crystal	symmetry	theory	result
HgAs2	P-3m1	r2SCAN+rVV10	calculated minimum direct band gap 1.09 eV; calculated band gap including spin-orbit coupling 0.12 eV
Ca2Sb	I4/mmm	GW (G0W0@HSE06)	calculated minimum direct band gap 0.96 eV; quasi-particle pole strength at the valence band top 0.74; quasiparticle renormalization factor Z at the CBM 0.74
barium zinc germanate	P63	HSE06	calculated minimum direct band gap 4.87 eV; calculated band gap including spin-orbit coupling 4.80 eV
CuMgPt2O6	Cmmm	HSE06	calculated minimum direct band gap 2.48 eV; calculated band gap including spin-orbit coupling 2.33 eV